First-principles data

Task: estimate the self-consistent phonons (a learned potential corrected by r2SCAN, on DFT's structure as the potential relaxed it when warm) result for rhombohedral BiAl(BO3)2 in R-3 (temperature: 300).
Answer: lowest static phonon frequency in the supercell at room temperature (SCPH, r2SCAN-corrected potential) 60 1/cm, SCPH static frequency of the lowest cell-doubling phonon at room temperature with an r2SCAN-corrected MLIP 60 1/cm, lowest static optical phonon frequency at Γ (SCPH, r²SCAN-corrected potential, 300 K) 117 1/cm, lowest optical phonon frequency at q = 0 in the static limit, if the mode is polar, at room temperature from SCPH with a machine-learned potential corrected to r2SCAN 117 1/cm, σ^A (300 K, SCPH, r²SCAN-corrected MLIP, incl. zero-point motion) 0.22 and SCPH atomic volume at room temperature using an r2SCAN-corrected potential 10.29 Å3/atom